Calculated properties

We ran DFT (r2SCAN) on Ni₁₆Cr₆Si₇ G phase and found that its Ni–Si nearest-neighbor distance is 2.24 Å and its Cr–Ni nearest-neighbor distance is 2.64 Å.

When FeLiKCl₄ (space group P2₁, #4) is calculated with r2SCAN+U+rVV10, the hull distance is 67 meV atom⁻¹ and the calculated density is 2.54 g/cm³.

When a neutral S interstitial in Zn7S4Se3 (space group Cm) (28-atom cell, from the pure elements) is calculated with PET-OMat-S (machine-learned potential), the E_f is 2.0 eV.

When NaLiRaSnSe4 (space group I-4) is calculated with DFT-PBEsol, the median optical transition energy is 4.960 eV.

We ran DFT (r2SCAN) on Ga₂PdRh₂ (space group P4/mbm, #127) and found that its number of electrons in occupied 4d states per Rh atom is 8.4, its normalized first moment of the occupied Rh 4d projected density of states about E_F is -2.42 eV, its number of electrons in occupied 4d states per Pd atom is 9.3, its normalized first moment of the occupied Pd 4d projected density of states about E_F is -2.45 eV, its number of electrons in occupied 4s states per Ga atom is 1.0 and its normalized first moment of the occupied Ga 4s projected density of states about E_F is -7.35 eV.

We ran DFT (r2SCAN) on In₃PdMg₁₂ (space group P4/mmm, #123) and found that its elastic constant C11 is 72.0 GPa, its elastic constant C12 is 30.6 GPa, its elastic constant C13 is 42.2 GPa, its elastic constant C33 is 62.4 GPa, its elastic constant C44 is 29.8 GPa and its elastic constant C66 is 29.1 GPa.

We ran DFT (r2SCAN) on Ti2GaC (space group R3m) and found that its elastic constant C11 is 322 GPa, its elastic constant C12 is 74.1 GPa, its elastic constant C13 is 63.2 GPa, its elastic constant C33 is 292 GPa, its elastic constant C44 is 98.6 GPa and its elastic constant C14 is -1.8 GPa.

We ran DFT (r2SCAN) on ordered YTe₀.₂₅S₀.₇₅ (space group P6₃/mmc, #194) and found that its volume per atom is 23 Å^3/atom.